Calculated properties

r2SCAN meta-GGA gives Mo4B2C3 (P63/mmc) a unit cell volume (Z = 2) of 181.3 Å³. DFT (PBEsol) gives calcium nitride bromide (R-3m) a unit cell volume (hexagonal axes) of 238.5 Å³, a number of formula units Z of 3 and a volume per atom of 19.87 Å³. r2SCAN meta-GGA predicts that MoCr2Ge (Ama2) has a unit cell volume (Z = 4) of 206.9 Å³ and a volume per atom of 12.93 Å³. HSE06 hybrid DFT gives Zn2GeSe4 (I-42m) a unit cell volume of 349.4 Å³ and a number of formula units Z of 2.